compound  symmetry  case  method  remark  interaction energy of the pair (negative for attraction) [eV]
Nb2PtRh5  P4/mmm, #123  far pair  PET-OMat-S (machine-learned potential)  -  0.050
In8P2SnAs5  P2, #3  middle pair  PET-OMat-S+D3(BJ) (machine-learned potential)  -  -0.113
Mg11AuZn2Ga2  P1  middle pair  DFT (PBEsol)  doubtful: the cell, or its vacuum, may be too small for this result  -0.154